Calculated properties

Sr4AlBi4 [P42/nmc, #137] was studied in r²SCAN+rVV10, where its V_zz at the Sr nucleus equals -1.58 ×10²¹ V/m², its EFG asymmetry parameter η at the Sr site equals 0.57, its absolute value of the nuclear quadrupole coupling constant of strontium equals 11.6 MHz, its frequency of the uppermost Sr NQR line equals 1.89 MHz, its V_zz at the Al nucleus equals 0.25 ×10²¹ V/m² and its EFG asymmetry parameter η at the Al site equals 0.00. Mg(BC4N4)2·6H2O [P-1, #2] was studied in r²SCAN+rVV10, where its V_zz at the Mg nucleus equals 0.27 ×10²¹ V/m², its EFG asymmetry parameter η at the Mg site equals 0.52, its absolute value of the nuclear quadrupole coupling constant of magnesium equals 1.28 MHz and its frequency of the uppermost Mg NQR line equals 0.365 MHz. GaSeBr7 [Pc, #7] was studied in r²SCAN+rVV10, where its V_zz at the Ga nucleus equals -1.11 ×10²¹ V/m², its EFG asymmetry parameter η at the Ga site equals 0.62, its absolute value of the nuclear quadrupole coupling constant of gallium equals 4.60 MHz, its frequency of the uppermost Ga NQR line equals 2.45 MHz, its V_zz at the Se nucleus equals -18.2 ×10²¹ V/m² and its EFG asymmetry parameter η at the Se site equals 0.26. LiCoC4O4 [P-43m] was studied in DFT (r2SCAN), where its V_zz at the Li nucleus equals 0.00 ×10²¹ V/m², its V_zz at the Co nucleus equals 0.00 ×10²¹ V/m², its V_zz at the C nucleus equals -6.41 ×10²¹ V/m², its EFG asymmetry parameter η at the C site equals 0.00, its V_zz at the O nucleus equals 1.75 ×10²¹ V/m² and its EFG asymmetry parameter η at the O site equals 0.00.